Computed values

Calculations on ScFeCoB2 (space group I-4m2) with r2SCAN yield a V/N of 10.3 Å3/atom.
With r2SCAN, we obtain for ScIrGe (space group Pnma) a product of resistivity and electron mean free path along the least favourable axis of 62.9 ×10⁻¹⁶ Ω m².
Calculations on CaNdAlO4 (space group Cmcm) with HSE06 (remark: 4f levels left out) yield a calculated E_gap of 4.69 eV.
Calculations on SrAuAl2 (space group Cmcm) with r2SCAN yield a n(Au 5d) per atom summed over filled states of 9.6, an occupied Au 5d band center relative to the Fermi level of -5.82 eV, a n(Al 3p) per atom summed over filled states of 2.6 and an occupied Al 3p band center relative to the Fermi level of -2.81 eV.
Calculations on K on diamond(001) with r2SCAN yield an interface energy per unit area of 4.52 J m-2.
With r2SCAN, we obtain for SrMnHfN3 (space group P21/m) a V/N of 15.2 Å3/atom.
Calculations on a missing O atom (Va(O)) in tetragonal scheelite bismuth vanadate with HSE06 (remark: further charges may be stable) yield a (2+/+) defect level above the top of the valence band of 2.19 eV and a (2+/+) defect level below the bottom of the conduction band of 1.10 eV.
Calculations on the (010) Sr2ZrTe4 surface (space group Pbam) (top layer Sr, then Te, from the bulk band edges) with HSE06 yield a surface ionization potential (IP) of 4.90 eV.
With r²SCAN with HSE06 band edges, we obtain for Mg on the Ga site (Mg(Ga)) in LiGaSi2O6 (space group C2/c) (remark: further charges may be stable; The perfect crystal gains by a distortion that a defect or a carrier set off in another calculation, so it is probably unstable at 0 K, and these numbers are for the undistorted form) a (0/-) defect level above the top of the valence band of 1.91 eV and a (0/-) defect level below the bottom of the conduction band of 4.60 eV.
Calculations on Rh2AgIn (space group P4/mmm) with PET-OMat-S (machine-learned potential) (remark: without LO-TO splitting) yield a highest-frequency Γ mode without LO–TO splitting of 186 cm-1.
Calculations on electrons in 4H-zinc sulfide (space group P6_3mc) with r²SCAN + spin-orbit coupling yield a S (900 K, doping 1e+19 cm⁻³) of -241 μV/K and a S (900 K, doping 1e+20 cm⁻³) of -90 μV/K.
Calculations on Co3Ga2Ge (space group Cmmm) with r2SCAN yield a density of states at the Fermi level of 0.34 per eV per atom.
With r²SCAN shifted to the HSE06 gap, we obtain for Pt2Sc2O7 (space group Fd-3m) a long-wavelength refractive index of 2.42, a high-frequency dielectric constant ε_∞ of 5.85, an index of refraction at 589 nm of 2.51, a ν_d of 23, an absorption threshold for vertical transitions at α = 1 μm⁻¹ of 4.10 eV and a calculated onset energy in excess of the band gap E_g of 0.54 eV.
With r²SCAN + spin-orbit coupling, we obtain for Mn3FeRh2As3 (space group Amm2) a m_L(Rh) with spins along the a direction of 0.004 Bohr magnetons and a local orbital moment on Rh for spin quantisation along the c axis of 0.002 Bohr magnetons.
With r2SCAN, we obtain for the (131) Y6AuS5 surface (space group C2/m) (top layer Y6AuS5, then Y6AuS5) a direction-averaged surface stress (tensile positive) of 1.6 N/m.
Calculations on LuGaO3 (space group P6_3cm) with r2SCAN (remark: signs depend on the cell's orientation) yield a r33^ion of -0.61 pm/V, a r51^ion of 0.31 pm/V and a r13^ion of -0.01 pm/V.